{"formula": "PbO on BiTeI", "xc": "r²SCAN+rVV10", "interlayer binding energy [meV Å⁻²]": 10.1, "interlayer distance d [Å]": 3.76, "interface dipole Δ [eV]": -0.164}
{"formula": "L12 ZrRh₃", "xc": "BEEF-vdW", "single-crystal elastic constant C33 [GPa]": 300, "single-crystal elastic constant C44 [GPa]": 136, "single-crystal elastic constant C66 [GPa]": 136}
{"formula": "monoclinic Ca₉Te₂Se", "sg": "C2/m, No. 12", "xc": "PBEsol", "softest optical mode frequency at q = 0 (negative if unstable) [1/cm]": 43.90}
{"formula": "triclinic CdCON₂H₄Cl₂", "sg": "P1̄, No. 2", "case": "Eu_{Cd}, atomic chemical potentials pinned by the products of host decomposition", "xc": "r²SCAN+rVV10 with HSE06 band edges", "formation energy at the VBM for charge state +1 [eV]": -1.42, "formation energy at the VBM for charge state 0 [eV]": 0.65, "formation energy at the VBM for charge state -1 [eV]": 5.68, "formation energy at the VBM for charge state -2 [eV]": 10.05, "formation energy at the VBM for charge state -3 [eV]": 16.13}
{"formula": "tetragonal Ir₆ZnAl₅", "sg": "P4/mmm, No. 123", "case": "(001) surface plane", "xc": "r2SCAN", "r2SCAN-calculated energy of nondissociative adsorption of H₂O [eV]": -0.83}
{"formula": "junction between LaYO₃ and BaₓSr₁₋ₓZrO₃ (x = 0.5) grown on Ba₀.₅Sr₀.₅ZrO₃(001)", "xc": "a dielectric-dependent hybrid with spin–orbit coupling", "valence band offset of LaYO₃ with respect to Ba₀.₅Sr₀.₅ZrO₃ [eV]": 0.301, "calculated energy gap of LaYO₃ [eV]": 6.887, "calculated energy gap of Ba₀.₅Sr₀.₅ZrO₃ [eV]": 5.496}
{"formula": "wurtzite-stannite Cu₂ZnGeS₄", "sg": "Pmn2₁, No. 31", "xc": "rVV10", "remark": "doubtful: it includes the strain energy of another functional's geometry", "formation energy per atom [eV per atom]": -0.55}
{"formula": "monoclinic LiAlP₂Se₆", "sg": "C2, No. 5", "xc": "r²SCAN with spin–orbit coupling", "SOC-induced valence-band spin splitting [meV]": 75, "linear-in-k valence-band spin-splitting parameter [eV Å]": 0.43, "conduction-band spin splitting Δ_c [meV]": 77}
{"formula": "Heusler Co2MnSi", "sg": "Fm-3m", "expt.": "saturation magnetisation = 1.256 T (L21)", "xc": "r2SCAN", "magnetisation μ_0M [T]": 1.34, "spin polarization ratio at the Fermi level [%]": 100}
{"formula": "tetragonal Sr₄As₂O", "sg": "I4/mmm, No. 139", "case": "Asᵢ, at the allowed chemical potentials that minimize its formation energy", "xc": "r²SCAN+rVV10 with HSE06 band edges", "formation energy at the VBM for charge state +1 [eV]": 1.26, "formation energy at the VBM for charge state 0 [eV]": 1.40, "formation energy at the VBM for charge state -1 [eV]": 1.97, "formation energy at the VBM for charge state -2 [eV]": 4.35}
{"formula": "monoclinic Sr₂PbPuO₆", "sg": "P2₁/c, No. 14", "xc": "r2SCAN", "energy above hull (E_hull) [meV per atom]": 54, "atomization energy per atom [eV per atom]": 5.32, "density ρ [g/cm³]": 7.48, "formation energy with SOC [eV per atom]": -2.670}
{"formula": "orthorhombic EuFeOSe", "sg": "Cmc2₁, No. 36", "xc": "r2SCAN", "mean atomic volume [Å3/atom]": 20.0}
{"formula": "monoclinic Ag₂TaV₂Se₆", "sg": "C2/m, No. 12", "xc": "r2SCAN", "average atomic basin volume of silver from Bader analysis [Å^3]": 19.1, "average atomic basin volume of tantalum from Bader analysis [Å^3]": 13.3, "average atomic basin volume of vanadium from Bader analysis [Å^3]": 11.0, "average atomic basin volume of selenium from Bader analysis [Å^3]": 26.9}
{"formula": "TiIrCu", "sg": "Cmcm", "case": "on the lattice of TiCoCu", "xc": "PBEsol", "average nearest-neighbor distance ⟨d_NN⟩ [Å]": 2.466, "⟨d⟩ from the Ir site to its 10 NNs [Å]": 2.587}
{"formula": "orthorhombic Y₃Cu₃Zn₈", "sg": "Immm, No. 71", "xc": "r2SCAN", "density of states at the Fermi energy [per eV per atom]": 0.52}
{"formula": "S₀.₆₁As₀.₃₉ glass", "xc": "r²SCAN+rVV10", "remark": "a learned potential made the glass", "density ρ [g/cm³]": 3.074, "Young's modulus E [GPa]": 13.949, "mean coordination number (MCN)": 2.387, "mean bond length ⟨d⟩ [Å]": 2.279, "energy of formation [eV per atom]": -0.068}
{"formula": "Zr5Co4Ni", "sg": "P4/mmm", "xc": "r2SCAN", "density ρ [g/cm³]": 7.56, "formation energy with respect to competing phases [meV per atom]": 32, "atomization energy per atom [eV per atom]": 5.51, "N(E_F) [per eV per atom]": 0.73}
{"formula": "monoclinic TaPd₂Te₃", "sg": "P2₁/m, No. 11", "xc": "r²SCAN+rVV10", "ε″ (interband, 0.5 eV)": 29, "ε″ (interband, 0.75 eV)": 14, "ε″ (interband, 1 eV)": 12, "ε″ (interband, 1.25 eV)": 11, "ε″ (interband, 1.5 eV)": 10, "ε″ (interband, 2 eV)": 12}
{"formula": "monoclinic CsRbAgP", "sg": "P2₁/m, No. 11", "xc": "r2SCAN", "calculated direct gap E_g,dir [eV]": 1.304}
{"formula": "monoclinic PtIn₅", "sg": "P2₁/m, No. 11", "xc": "r2SCAN", "shortest Pt–In bond length [Å]": 2.80, "distance between nearest indium atoms [Å]": 2.96}
{"formula": "hexagonal Sc₃Pd₂Al₃Si", "sg": "P6̄2m, No. 189", "xc": "HSE06", "calculated E_g [eV]": 0.00}
{"formula": "monoclinic BiMnGeO₅", "sg": "C2/c, No. 15", "xc": "r²SCAN+U", "Néel transition temperature [K]": 31, "mean-field transition temperature T_MF [K]": 55, "paramagnetic Curie–Weiss temperature [K]": 35, "spin wave (SW) bandwidth W_SW [meV]": 13, "maximum magnon velocity v_max [km s⁻¹]": 1.6, "minimum spin-wave velocity [km s⁻¹]": 0.74}
{"formula": "K2AgCdCl5", "sg": "Cmc21", "xc": "r²SCAN+rVV10 shifted to the HSE06 gap", "a-axis refractive index at 589 nm": 1.78, "n_b(589 nm)": 1.80, "refractive index for 589 nm light polarised parallel to the c-axis": 1.78}
{"formula": "triclinic VWO₄", "sg": "P1̄, No. 2", "xc": "GW (G0W0@HSE06)", "calculated E_g [eV]": 1.56}
{"formula": "MnPtZn4", "sg": "Cmmm", "xc": "r²SCAN with spin–orbit coupling", "magnetocrystalline anisotropy coefficient [MJ/m³]": 2.56, "E_MAE [meV per magnetic atom]": 1.4}
{"formula": "hexagonal TiCoIn", "sg": "P6̄2m, No. 189", "xc": "r2SCAN", "elastic constant C11 [GPa]": 183, "elastic constant C12 [GPa]": 147, "elastic constant C13 [GPa]": 84.4, "elastic constant C33 [GPa]": 189, "elastic constant C44 [GPa]": 72.3}
{"formula": "Ir6ZnGa5", "sg": "Cmmm", "xc": "r2SCAN", "400–700 nm absorption cross section per volume of a sphere in water in the small-particle limit [μm²/μm³]": 14, "700–1350 nm absorption cross section per volume of a sphere in water in the small-particle limit [μm²/μm³]": 6.1}
{"formula": "W2N3", "sg": "Cm", "xc": "r2SCAN", "B_0 [GPa]": 287}
{"formula": "rhombohedral Mn₆VO₁₂", "sg": "R3̄, No. 148", "xc": "r²SCAN+U", "magnetisation μ_0M [T]": 1.43, "spin polarization ratio at the Fermi level [%]": 100}
{"formula": "SrRu4P12", "sg": "Im-3", "xc": "r2SCAN", "wavelength of the dip in reflectivity [nm]": 720, "reflectance at the local minimum of the reflection spectrum [%]": 31}
{"formula": "Al₀.₃Si₀.₃Y₀.₂₆P₀.₁₄O₁.₇₉ glass", "xc": "r²SCAN+rVV10", "remark": "a learned potential made the glass; this method failed its lab check; its conductivities tend to be low", "vibrational thermal conductivity at 100 K in the Allen–Feldman model [W/(m K)]": 0.395, "vibrational thermal conductivity at 150 K in the Allen–Feldman model [W/(m K)]": 0.539, "vibrational thermal conductivity at 200 K in the Allen–Feldman model [W/(m K)]": 0.639, "vibrational thermal conductivity at 250 K in the Allen–Feldman model [W/(m K)]": 0.710, "vibrational thermal conductivity at 400 K in the Allen–Feldman model [W/(m K)]": 0.833, "vibrational thermal conductivity at 500 K in the Allen–Feldman model [W/(m K)]": 0.875}
{"formula": "orthorhombic Ca₃As₄", "sg": "Fdd2, No. 43", "case": "300 K", "xc": "r²SCAN+rVV10", "lattice component of thermal conductivity (κ_l) [W/(m K)]": 2.1, "κ_lat without phonon-isotope scattering [W/(m K)]": 2.1, "lattice thermal conductivity including grain-boundary scattering (100 nm grains) [W/(m K)]": 1.4, "lattice thermal diffusivity [mm²/s]": 1.3, "ρc_v [MJ/(m³ K)]": 1.61, "specific-heat-weighted anharmonic phonon linewidth in percent of frequency": 1.9}